CdCl2-type NiI2 (R-3m)
functional: r²SCAN
remark: not the ground state
magnetic moment: 2.00 μB per formula unit

hexagonal YMnO3 (P63cm)
functional: r²SCAN+U
remark: the magnetic order is undecided
magnetic moment: 1.33 μB/formula unit

manganese bismuth selenide MnBi2Se4 (C2/m)
functional: GGA-PBE
remark: other calculations of this phase find no net moment
net magnetic moment: 5.00 μB/formula unit

nickel indium telluride Ni3InTe2 (I4/mmm)
functional: r²SCAN
total magnetic moment per formula unit: 0.95 μ_B

samarium magnesium oxide Sm2MgO4 (Pbam)
functional: r²SCANh
remark: 4f moments left out
total magnetic moment per formula unit: 0.00 μB

Zr5GeSb3 (P63/mcm)
functional: r²SCAN+rVV10
total magnetic moment: 0.00 μB/formula unit

kotoite-type Co3(BO3)2
functional: r²SCAN+U
remark: the magnetic order is undecided
magnetic moment: 3.00 μB/formula unit

potassium sodium manganese hydride KNaMnH6 (F-43m)
functional: rSCAN
remark: another spin order may be lower
magnetic moment: 3.00 μB per formula unit

holmium titanium germanide HoTiGe (P4/nmm)
functional: PBEsol+U
total spin moment: 3.91 μB per formula unit

calcium lead oxide Ca2PbO4 (Pbam)
functional: r²SCAN
total spin moment: 0.00 μB per formula unit

Co2GeSi (P21/m)
functional: GGA-PBEsol
magnetic moment per formula unit: 0.26 μB

PbBiO2I (I4mm)
functional: HSE
total magnetic moment per formula unit: 0.00 μ_B

TiMn6Ge6 (P6/mmm)
functional: r²SCAN
net magnetic moment: 13.03 μB/formula unit

Hf7Rh2B11 (Cmcm)
functional: r²SCAN
magnetic moment per formula unit: 0.00 μB

MnF2 (I4/m)
functional: r²SCAN+U
magnetic moment per formula unit: 0.00 μB

lanthanum nickel oxide La2Ni2O5 (C2/c)
functional: r²SCAN+U
net moment: 0.00 μB/formula unit

rubidium iron oxide Rb3FeO5 (I4/mcm)
functional: r²SCAN
magnetic moment: 3.00 μB per formula unit

copper chromium sulfide CuCrS2 (P21/m)
functional: r²SCAN+rVV10
total spin moment per formula unit: 0.00 μB

Ni11Au6Si (P-3)
functional: r²SCAN
remark: the magnetic order is undecided
total magnetic moment: 6.69 μB per formula unit

bismuth platinum sulfide BiPtS3 (P3)
functional: r²SCAN+rVV10
net moment per formula unit: 0.00 μB

FeCo7Cu2Te2 (P3m1)
functional: r²SCAN
remark: the magnetic order is undecided
magnetic moment: 0.00 μB per formula unit

Ra-Zn-Ga compound Ra3Zn2Ga (C2/c)
functional: r²SCAN
net moment: 0.00 μB/formula unit

zinc aluminum chromium nitride Zn3AlCrN4 (P3m1)
functional: r²SCAN
remark: the magnetic order is undecided
magnetic moment per formula unit: 3.00 μB

potassium copper titanium sulfide K2Cu2TiS4 (P42/mcm)
functional: r²SCAN+rVV10
total spin moment per formula unit: 0.00 μB

yttrium cobalt vanadium nitride Y2CoVN4 (P21/m)
functional: r²SCAN
total spin moment: 0.00 μB per formula unit

Ba-La-Ir compound BaLa5Ir3 (P21/m)
functional: r²SCAN
remark: the magnetic order is undecided
total magnetic moment per formula unit: 0.31 μB

thulium nickel phosphide TmNi2P2 (I4/mmm)
functional: r²SCAN
remark: 4f moments left out
total magnetic moment per formula unit: 0.00 μ_B

pyrite-type PtP2 (Pa-3)
functional: HSE
magnetic moment: 0.00 μB/formula unit

TiCoNi2Ge2 (P4mm)
functional: LDA
remark: another spin order may be lower
M_tot: 1.40 μB per formula unit

copper platinum oxide CuPt3O4 (Cmmm)
functional: r²SCAN+U
remark: the magnetic order is undecided
net magnetic moment: 0.53 μB per formula unit

bismuth indium niobium oxide BiInNbO6 (P42nm)
functional: r²SCAN
magnetic moment per formula unit: 0.00 μB

gadolinium scandium niobium oxide Gd2ScNbO7 (Imma)
functional: PBE+U
remark: other calculations of this phase find no net moment
magnetic moment: 14.00 μB/formula unit